Calculated properties

Within PET-MAD-S 1.6 (machine-learned potential), YNiSb (F-43m) is found to have a volume of the conventional unit cell of 253.3 Å³, a number of atoms in the cell of 12 and a volume per atom of 21.10 Å³.

Zn3O2S (P3) was studied in r2SCAN+rVV10, where its volume of the conventional unit cell (Z = 12) equals 1015 Å³.